DFT results

Ti(PO4)F in C2/c, no. 15, at T = 300 K by r2SCAN -> cubic force at classical thermal amplitudes (% of harmonic) 13, % of heat-carrying phonon scattering from 4ph processes 11, percent of lattice heat conduction due to interband phonon tunneling 7